Simulation summary

Crystal	Symmetry	System	Method	Remark	Surface energy σ [J m-2]
TlBSe3	Cc	(130) surface	r²SCAN	-	0.15
Zr₆ZnO	P-1	(121) surface plane	r²SCAN	-	1.63
Cs₂SnCl₃Br	I4mm	(100) surface plane, 8.2 Å thick layer	PBEsol+D3	doubtful: it includes the strain energy of another functional's geometry	0.26
LaPdCuSi₂	I-4m2	(101) surface plane	r²SCAN	-	1.48
Nb₅TcNi₂B₆	Cm	(20-3) surface plane, without spin polarization	r²SCAN	-	3.33
Rh₂Bi	Fm-3m	(211) surface plane	r²SCAN	-	0.50
Fe₆CoIrPt	P-3m1	(11-20) surface plane	r²SCAN	-	2.34
CaLaMnC₂	Pnma	(011) surface plane	r²SCAN	-	0.94